DFT results

Task: estimate the DFT-PBEsol result for ordered Cs0.5Na0.5GeF3 (space group Pm, monoclinic).
Answer: mean electron effective mass 1.03 m_e

Q: What does diffusion Monte Carlo on cohesion (with LDA's fixed nodes, against r2SCAN) give for Na2BeSe2 (space group Ibam)?
A: The correction by diffusion Monte Carlo to the cohesive energy is -0.03 eV per atom.

Q: What does DFT-r2SCAN give for MgZrCoNi (space group F-43m)?
A: The interband ε2 (0.5 eV) is 43, the interband ε2 (0.75 eV) is 26, the interband ε2 (1 eV) is 22, the interband ε2 (1.25 eV) is 21, the interband ε2 (1.5 eV) is 23 and the interband ε2 (2 eV) is 21.

Q: What does r2SCAN+rVV10 give for Ta2Si (101) [I4/mcm] on InSbS3 (001) [Pnma] (remark: this method failed a lab check: work of separation)?
A: The work of separation is 2.22 J/m².

Q: What does DFT-PBEsol give for SrMg5N2Sb2 (space group I4/mmm, tetragonal)?
A: The mean lattice thermal conductivity at 300 K is 4.257 W/(m K), the lattice thermal conductivity across the c axis at 300 K is 4.581 W/(m K), the lattice thermal conductivity along the c axis at 300 K is 3.608 W/(m K) and the mean lattice thermal conductivity at 300 K with a single isotope of each element is 4.306 W/(m K).

Q: What does DFT-r2SCAN give for the Ca-Cu-Zn-Al compound Ca2CuZn3Al4 (space group P-4m2, tetragonal)?
A: The electrons per atom (filled shells, Cu 3d) is 9.7, the band centre from the Fermi level (filled shells, Cu 3d) is -3.29 eV, the electrons per atom (filled shells, Zn 3d) is 9.9, the band centre from the Fermi level (filled shells, Zn 3d) is -7.63 eV, the electrons per atom (filled shells, Al 3p) is 3.0 and the band centre from the Fermi level (filled shells, Al 3p) is -2.64 eV.

Q: What does r2SCAN+U shifted to the HSE06 gap give for Cu2FeO2(BO3) (space group P21/c)?
A: The onset of direct absorption at 1 per μm is 3.30 eV, the calculated onset above band gap is 0.14 eV, the onset of direct absorption at 10 per μm is 3.58 eV, the direct absorption at 589 nm is 0.00 per μm and the efficiency of an ideal solar cell 0.5 μm thick by direct absorption is 2.2 %.

Q: What does DFT-r2SCAN give for the Y-Ru-Zn compound Y3RuZn (space group Fmmm, orthorhombic)?
A: The elastic constant (C44) is 19.9 GPa, the elastic constant (C55) is 15.7 GPa and the elastic constant (C66) is 3.1 GPa.

Q: What does r2SCAN+rVV10 give for amorphous Si72Y28 oxynitride with 52% N (remark: a learned potential made the glass; this method failed its lab check; its conductivities tend to be low)?
A: The Allen-Feldman thermal conductivity (600 K) is 1.10 W/(m K).

Task: estimate the DFT-r2SCAN result for magnesium vanadium rhodium boride (Mg2VRh5B2) (space group P4/mbm, tetragonal).
Answer: elastic constant (C11) 308 GPa, elastic constant (C12) 153 GPa, elastic constant (C13) 136 GPa, elastic constant (C33) 407 GPa, elastic constant (C44) 98.7 GPa and elastic constant (C66) 91.7 GPa

Task: estimate the DFT-r2SCAN result for the Mo-Mn-Ga compound MoMn4Ga (space group F-43m, cubic).
Answer: colour CIELAB (L*) 83, colour CIELAB (a*) 0.00, colour CIELAB (b*) 4 and colour CIELAB (C*) 4

Q: What does HSE06 with spin–orbit coupling give for the interface of AlAs0.0625P0.9375 with ZnS0.5Te0.5, coherently strained to (110)-oriented GaAs0.8125P0.1875?
A: The hole barrier from the first layer into the second is -0.357 eV, the calculated first layer's gap is 2.06 eV and the calculated second layer's gap is 2.21 eV.

Task: estimate the r2SCAN+D3(BJ) result for NbRe3Se6Te2 (space group P3m1).
Answer: volume 22 Å³/atom

Q: What does Meep, on r2SCAN give for copper iron sulfide (CuFe2S3) (space group Cmc21, orthorhombic) (gap: HSE06, wavelength: 193, period: 100, width: 30, height: 150)?
A: The wire-grid extinction ratio at 193 nm is 36.4 dB and the wire-grid transmittance at 193 nm is 28 %.

Q: What does DFT-r2SCAN give for the V-Pd-Cu compound V2Pd6Cu (space group Fmmm, orthorhombic)?
A: The resistivity times mean free path along worst axis is 23.3 ×10⁻¹⁶ Ω m².

Task: estimate the DFT-r2SCAN result for the Ca-Ni-Ga compound CaNiGa5 (space group P4/mmm, tetragonal).
Answer: interband ε2 (0.5 eV) 54, interband ε2 (0.75 eV) 41, interband ε2 (1 eV) 43, interband ε2 (1.25 eV) 44, interband ε2 (1.5 eV) 41 and interband ε2 (2 eV) 29

Task: estimate the DFT-r2SCAN result for calcium germanide (Ca5Ge3) (space group I4/mcm, tetragonal).
Answer: rms displacement at 298 K (Ca, c) 0.124 Å, rms displacement at 298 K (Ca, perpendicular to c) 0.106 Å, rms displacement at 298 K (Ge, c) 0.111 Å and rms displacement at 298 K (Ge, perpendicular to c) 0.095 Å

Task: estimate the DFT-r2SCAN result for aluminum fluoride (AlF3) (space group P4/nmm, tetragonal) (600 K).
Answer: cubic forces at classical thermal displacements percent of harmonic 21, four phonon percent of heat carrying phonons scattering 16 and tunnelling percent of conductivity 53

Task: estimate the DFT-r2SCAN result for calcium molybdenum oxide (Ca7Mo4O19) (space group C2/m, monoclinic).
Answer: volume 12 Å³/atom

Q: What does DFT-r2SCAN give for the Zr-Bi compound Zr13Bi3 (space group Amm2, orthorhombic)?
A: The plasma frequency is 2.26 eV, the rms Fermi velocity is 2.18 ×10⁵ m/s, the resistivity times mean free path is 22.5 ×10⁻¹⁶ Ω m², the lowest plasma frequency is 1.41 eV, the highest plasma frequency is 2.67 eV and the resistivity times mean free path along best axis is 16.7 ×10⁻¹⁶ Ω m².

Task: estimate the AM05 result for substitutional scandium on the tungsten site (ScW) in triclinic CuWO4 (sublattice concentration 1/4) (remark: not the ground state; doubtful: it includes the strain energy of another functional's geometry).
Answer: substitution energy 1.2 eV

Task: estimate the DFT-r2SCAN result for barium platinum oxide (Ba3PtO6) (space group C2/m, monoclinic).
Answer: states at the Fermi level 0.43 per eV per atom

Task: estimate the r2SCAN with HSE06 band edges result for Mg on Si's site in 3C-SiC (space group F-43m) (in the growth that favours it most) (remark: further charges may be stable).
Answer: formation energy with Fermi level at valence band top (charge -1) 5.12 eV and formation energy with Fermi level at valence band top (charge -2) 6.51 eV

Task: estimate the r2SCAN with spin–orbit coupling result for YBi2O4Br (space group P4/mmm, tetragonal).
Answer: undoped Seebeck coefficient (a, 900 K) -607 μV/K and undoped Seebeck coefficient (c, 900 K) -158 μV/K